Computed values

Crystal & Space group & Functional & Result \\
\hline
orthorhombic Al10Pd2La & #69 & r2SCAN & average Bader charge of La 1.27 e; average Bader charge of Pd -2.18 e; average Bader charge of Al 0.31 e \\
Ag6ZrF12 & R-3 & r2SCAN & average Bader charge of Ag 0.98 e; average Bader charge of Zr 2.87 e; average Bader charge of F -0.73 e \\
cubic PdLaBa2O6 & #225 & r2SCAN & average Bader charge of Ba 1.59 e; average Bader charge of La 2.05 e; average Bader charge of Pd 1.65 e; average Bader charge of O -1.15 e \\
orthorhombic Ir2NiY2 & #71 & r2SCAN & average Bader charge of Y 1.69 e; average Bader charge of Ni -0.30 e; average Bader charge of Ir -1.54 e \\
Co2AlGe2 & P-3m1 & r2SCAN & average Bader charge of Co -0.96 e; average Bader charge of Al 1.96 e; average Bader charge of Ge -0.02 e \\
tetragonal AuBiOTe & #129 & r2SCAN & average Bader charge of Bi 1.65 e; average Bader charge of Au -0.07 e; average Bader charge of O -1.23 e; average Bader charge of Te -0.34 e \\
KPaOS2 & P4/mmm & r2SCAN & average Bader charge of K 0.84 e; average Bader charge of Pa 2.64 e; average Bader charge of O -1.17 e; average Bader charge of S -1.15 e \\
monoclinic ReMgEu2O6 & #14 & r2SCAN & average Bader charge of Eu 1.83 e; average Bader charge of Mg 1.76 e; average Bader charge of Re 2.55 e; average Bader charge of O -1.33 e \\
TiAu2 & I4/mmm & r2SCAN & average Bader charge of Ti 1.56 e; average Bader charge of Au -0.78 e \\
Ir2Ga & Cmc21 & r2SCAN & average Bader charge of Ir -0.44 e; average Bader charge of Ga 0.87 e \\
orthorhombic RbSnO5As & #33 & r2SCAN & average Bader charge of Rb 0.89 e; average Bader charge of Sn 2.64 e; average Bader charge of As 2.85 e; average Bader charge of O -1.27 e \\
hexagonal GaNi4Y & #187 & r2SCAN & average Bader charge of Y 1.72 e; average Bader charge of Ni -0.42 e; average Bader charge of Ga -0.02 e \\
L12 Co3Ta & #221 & r2SCAN & average Bader charge of Ta 1.26 e; average Bader charge of Co -0.42 e \\
Hg(NH2)Cl & Pmma & r²SCAN+rVV10 & average Bader charge of Hg 0.91 e; average Bader charge of N -1.10 e; average Bader charge of H 0.45 e; average Bader charge of Cl -0.71 e \\
triclinic ordered Sr2.5Ca1.5Co3FeO12 & #1 & r²SCAN+U & average Bader charge of Sr 1.63 e; average Bader charge of Ca 1.63 e; average Bader charge of Co 1.75 e; average Bader charge of Fe 1.96 e; average Bader charge of O -1.14 e \\
monoclinic AlFePu & #12 & r2SCAN & average Bader charge of Pu 0.78 e; average Bader charge of Fe -1.21 e; average Bader charge of Al 0.43 e \\
tetragonal Ta4ScC4 & #87 & r2SCAN & average Bader charge of Sc 1.57 e; average Bader charge of Ta 1.64 e; average Bader charge of C -2.03 e \\
hexagonal Sn3Sc2La3 & #193 & r2SCAN & average Bader charge of La 1.13 e; average Bader charge of Sc 1.34 e; average Bader charge of Sn -1.99 e \\
SrAcAgSe3 & P21/m & r²SCAN+rVV10 & average Bader charge of Ag 0.14 e; average Bader charge of Sr 1.54 e; average Bader charge of Ac 1.98 e; average Bader charge of Se -1.22 e \\
ZrIr5Al4 & P4/mmm & r2SCAN & average Bader charge of Zr 1.66 e; average Bader charge of Ir -2.15 e; average Bader charge of Al 2.27 e \\
Ca2GeSe4 & P21 & r²SCAN+rVV10 & average Bader charge of Ca 1.52 e; average Bader charge of Ge 1.02 e; average Bader charge of Se -1.02 e \\
orthorhombic Nb2BaF11 & #72 & r2SCAN & average Bader charge of Ba 1.80 e; average Bader charge of Nb 2.98 e; average Bader charge of F -0.71 e \\
rhombohedral CuPd3Ca2 & #166 & r2SCAN & average Bader charge of Ca 1.35 e; average Bader charge of Pd -0.83 e; average Bader charge of Cu -0.20 e \\
monoclinic BeCs2I5 & #8 & r²SCAN+rVV10 & average Bader charge of Cs 0.82 e; average Bader charge of Be 1.62 e; average Bader charge of I -0.65 e \\
monoclinic ordered AgInTe1.5S0.5 & #5 & r²SCAN+rVV10 & average Bader charge of Ag 0.23 e; average Bader charge of In 0.95 e; average Bader charge of Te -0.49 e; average Bader charge of S -0.88 e \\
tetragonal Au4NiMg5 & #123 & r2SCAN & average Bader charge of Mg 1.61 e; average Bader charge of Ni -1.50 e; average Bader charge of Au -1.63 e \\
hexagonal GaZr5 & #189 & r2SCAN & average Bader charge of Zr 0.25 e; average Bader charge of Ga -1.23 e \\
monoclinic BiLuO4 & #15 & r2SCAN & average Bader charge of Lu 2.27 e; average Bader charge of Bi 2.57 e; average Bader charge of O -1.21 e \\
monoclinic CdKBr2Cl & #11 & r²SCAN+rVV10 & average Bader charge of K 0.86 e; average Bader charge of Cd 1.12 e; average Bader charge of Br -0.62 e; average Bader charge of Cl -0.73 e \\
monoclinic GaBa5At5 & #12 & r²SCAN+rVV10 & average Bader charge of Ba 1.27 e; average Bader charge of Ga -2.25 e; average Bader charge of At -0.82 e \\
tetragonal Al4Ga3CuSr2 & #115 & r2SCAN & average Bader charge of Sr 1.33 e; average Bader charge of Cu -1.08 e; average Bader charge of Ga -1.76 e; average Bader charge of Al 0.93 e \\
tetragonal PtRhLaP & #129 & r2SCAN & average Bader charge of La 1.62 e; average Bader charge of Rh -0.26 e; average Bader charge of Pt -1.02 e; average Bader charge of P -0.34 e \\